compound	space group	case	theory	remark	result
baddeleyite-type hafnium oxide	-	S_O-Ca_Hf complex	PBE0	the host may rearrange around Ca_Hf–S_O(+6); Ca_Hf–S_O(+6) may not be converged; the host may rearrange around Ca_Hf(0); the host may rearrange around S_O(+6); S_O(+6) may not be converged	binding energy for Ca_Hf⁰ + S_O⁶⁺ ⇌ (Ca_Hf–S_O)⁶⁺ (> 0 is attractive) 1.85 eV
wurtzite gallium nitride	P63mc, No. 186	Zn_Ga-Be_Ga complex	HSE06	-	binding energy for Be_Ga⁰ + Zn_Ga⁻ ⇌ (Be_Ga–Zn_Ga)⁻ (> 0 is attractive) 0.19 eV; binding energy for Be_Ga⁻ + Zn_Ga⁻ ⇌ (Be_Ga–Zn_Ga)²⁻ (> 0 is attractive) -0.45 eV
4H-silicon carbide	-	V_Si-C_Si complex	r2SCAN	C_Si–v_Si can rearrange into a lower defect; v_Si can rearrange into a lower defect	binding energy for C_Si⁰ + V_Si⁰ ⇌ (C_Si–V_Si)⁰ (> 0 is attractive) 0.38 eV; binding energy for C_Si⁰ + V_Si⁻ ⇌ (C_Si–V_Si)⁻ (> 0 is attractive) 0.27 eV; binding energy for C_Si⁰ + V_Si²⁻ ⇌ (C_Si–V_Si)²⁻ (> 0 is attractive) 0.29 eV; binding energy for C_Si⁰ + V_Si³⁻ ⇌ (C_Si–V_Si)³⁻ (> 0 is attractive) 0.24 eV